Calculated properties

DFT (r2SCAN) run on molybdic oxide (Pc), at 300 K finished: cubic anharmonicity of the forces at classical thermal amplitudes as a percentage of the harmonic term = 14, four-phonon percentage of the total scattering rate of heat-carrying phonons = 10, coherence contribution to lattice thermal conductivity in percent = 10
r2SCAN with HSE06 band edges run on TbTaO4 (C2/c), O vacancy, site 8f at 0.24 0.47 0.21 (remark: 4f levels left out) finished: (2-/-) level relative to the valence band maximum = 5.60 eV, (2-/-) level's depth below the conduction band minimum = 0.11 eV